With r2SCAN, we obtain for tetragonal ordered NiGa$_{0.5}$Al$_{1.5}$ (P$\bar{4}$m2) an imaginary part of the interband dielectric function at 3 eV of 16 and an imaginary part of the interband dielectric function at 5 eV of 5.9.
Calculations on rhombohedral Mg$_{2}$YPd$_{4}$Al (R$\bar{3}$m) with r2SCAN yield an electronic density of states near the Fermi level (within about 0.4 eV) of 0.372 states/eV per atom.
Calculations on WSe$_{2}$(0001) with a TiN(100) overlayer with r2SCAN+rVV10 with HSE06 band edges (remark: this method failed a lab check: a barrier's change between two metals on one substrate) yield an n-type Schottky barrier of 0.33 eV and a p-type Schottky barrier of 1.08 eV.
Calculations on hexagonal Pd$_{6}$SiC$_{2}$ (P$\bar{6}$) with PET-MAD-S 1.6 (machine-learned potential) yield a volume of 12.7 A^3/atom.
Calculations on monoclinic Mg$_{2}$RhAu$_{6}$ (C2/m) with r2SCAN yield a C$_{11}$ of 169 GPa, a C$_{12}$ of 124 GPa, a C$_{13}$ of 112 GPa, a C$_{22}$ of 163 GPa, a C$_{23}$ of 114 GPa and a C$_{33}$ of 175 GPa.
Calculations on triclinic C$_{3}$H$_{6}$N$_{8}$Na$_{2}$O$_{4}$ (P$\bar{1}$) with HSE06 yield a calculated electronic band gap of 4.36 eV.
With r2SCAN+rVV10, we obtain for cubic Ba$_{2}$ZnTaO$_{6}$ (Fm$\bar{3}$m) a volume of 13.4 A^3/atom.
With HSE06 + spin-orbit coupling, we obtain for tetragonal YB$_{2}$C$_{2}$ (P4/mbm) a Seebeck coefficient S (undoped, DOS scattering, 300 K) of -2 μV K⁻¹, a Seebeck coefficient S (undoped, DOS scattering, 600 K) of -2 μV K⁻¹ and a Seebeck coefficient S (undoped, DOS scattering, 900 K) of 0 μV K⁻¹.
Calculations on triclinic Sn$_{7}$MoO$_{16}$ (P$\bar{1}$) with r2SCAN yield a crystal density of 7.44 g/cm3, an E$_{hull}$ (compound itself excluded from the hull) of 130 meV atom⁻¹, a cohesive energy E$_{c}$ of 4.85 eV/atom and an electronic DOS g(E$_{F}$) of 0.01 per eV per atom.
With r2SCAN with HSE06 band edges, we obtain for F vacancy in Ca7NbSi4O17F (Pc) a zero-phonon line for hole capture in charge state 0 of 4.50 eV, a structural relaxation energy after a defect of charge 0 captures a hole of 1.25 eV, a mean energy of the phonons coupled to hole capture by a centre of charge 0 of 49 meV, a lower bound on the HR factor for hole capture at charge 0 of 25.4, a crossing-point barrier for nonradiative multiphonon hole capture by the center in charge state 0 of 2.12 eV and a luminescence peak if a centre of charge 0 captures a hole radiatively of 3.26 eV.
With HSE06 + spin-orbit coupling, we obtain for n-type carriers in orthorhombic NO$_{3}$Br (P2$_{1}$2$_{1}$2$_{1}$) a Seebeck coefficient α for a doping density of 1e+18/cm³ at 300 K of -645 μV K⁻¹, a Seebeck coefficient α for a doping density of 1e+19/cm³ at 300 K of -447 μV K⁻¹, a Seebeck coefficient α for a doping density of 1e+20/cm³ at 300 K of -252 μV K⁻¹ and a Seebeck coefficient α for a doping density of 1e+21/cm³ at 300 K of -94 μV K⁻¹.
With r2SCAN, we obtain for orthorhombic TiV$_{2}$Mo$_{2}$ (Cmcm) (remark: metallic, and in good metals electrons carry most of the heat) a B/G ratio of 4.41, a longitudinal wave speed c$_{L}$ of 5.75 km s⁻¹, a shear-wave speed c$_{s}$ of 2.40 km s⁻¹, a mean sound velocity v$_{m}$ of 2.71 km s⁻¹, a Debye temperature T$_{D}$ of 330 K and a minimal lattice thermal conductivity (k$_{min}$) of 0.98 W/(m·K).
Calculations on Ca3Mn2V3O12 (Ia-3d) with r2SCAN+U (remark: has imaginary modes; without LO-TO splitting) yield a highest optical phonon frequency at Γ of 854 cm^-1.
With r2SCAN+rVV10, we obtain for LaBO$_{3}$(101) on MgTi$_{2}$O$_{5}$(110) an interfacial work of separation of 1.02 J/m², a minimum interfacial distance of 1.90 Å and an interface dipole barrier of -0.246 eV.
With r2SCAN+rVV10, we obtain for NaPu2Cl6 (P4_2/mnm, tetragonal) a m$_{e}$* (DOS) of 13 m₀, a conduction band effective density of states N$_{c}$ at 300 K of 1.2e+21 cm⁻³, an energy of the next same-spin conduction band above the lowest conduction band of 0.00 eV, an E$_{CBM}$(opposite spin) − E$_{CBM}$ of 1.68 eV, a hole DOS effective mass of 20 m₀ and a N$_{V}$ (300 K) of 2.2e+21 cm⁻³.
With r2SCAN with HSE06 band edges, we obtain for a native Mg interstitial (Mg$_{i}$) in trigonal Bi$_{2}$Mg$_{4}$O$_{9}$ (P$\bar{3}$c1) (in equilibrium with the competing phases the host would decompose into) (remark: further charges may be stable) a formation energy (charge +2, Fermi level at VBM) of -2.34 eV.